{"compound": "monoclinic Na2Zn3SnP4", "space_group": "Cm", "method": "r²SCAN", "theoretical energy gap [eV]": 0.57}